First-principles data

1. thorium tetraboride (ThB$_4$) (P4/mbm): r²SCAN computed band gap 0.0 eV